Computed values

When InGa5PSb5 [Pmm2] is calculated with r²SCAN, the volume of the unit cell is 339.1 Å³ and the number of atoms in the cell is 12.

When CaIrO3 [#182] is calculated with LDA, the unit-cell volume is 129.5 Å³ and the number of atoms in the cell is 10.

We ran PET-OMAD-S (machine-learned potential) on Ag4Br3I [Pm-3m] and found that its volume of the unit cell is 191.3 Å³ and its number of atoms in the cell is 8.

When SnTe2 [#164] is calculated with r²SCAN, the unit cell volume (12 atoms) is 400.8 Å³.

We ran r2SCAN+SOC on NbMoN2 [#194] and found that its unit cell volume (8 atoms) is 83.37 Å³.

When In2NBr [P-6m2] is calculated with LDA, the unit-cell volume (Z = 2) is 197.6 Å³.

When NaCl-type SnSe is calculated with r²SCAN, the volume of the conventional unit cell is 217.6 Å³, the number of atoms in the cell is 8 and the volume per atom is 27.20 Å³.

We ran PET-OMat-S (machine-learned potential) on AgCuIn2S4 [I-4] and found that its cell volume V (Z = 2) is 374.4 Å³ and its volume per atom is 23.40 Å³.

When CsRb(SH)(SeH) [#13] is calculated with r2SCAN+rVV10, the volume of the unit cell is 596.6 Å³ and the number of atoms in the cell is 24.

We ran r2SCAN+rVV10 on C6H14Fe2N4O4Se2 [#2] and found that its unit cell volume (32 atoms) is 340.3 Å³.

When La6AlInC2 [#225] is calculated with AM05, the unit-cell volume is 1095 Å³, the number of atoms in the cell is 40 and the volume per atom is 27.37 Å³.

We ran PBE0 on cubic Laves phase LaPt2 and found that its conventional cell volume is 475.7 Å³, its number of formula units Z is 8 and its volume per atom is 19.82 Å³.

We ran MACE-MPA-0 (machine-learned potential) on CaFeSb2O6 [#146] and found that its unit cell volume (hexagonal axes, Z = 3) is 410.5 Å³.

We ran HSE06 on CsIO3 [#160] and found that its cell volume V (hexagonal axes) is 316.5 Å³, its number of atoms in the cell is 15 and its volume per atom is 21.10 Å³.

When B2 NiGa [Pm-3m] is calculated with r²SCAN, the unit cell volume (2 atoms) is 23.86 Å³.

When Mg2Co3Ni3C2 [#47] is calculated with LDA, the unit cell volume is 102.6 Å³, the number of formula units Z is 1 and the volume per atom is 10.26 Å³.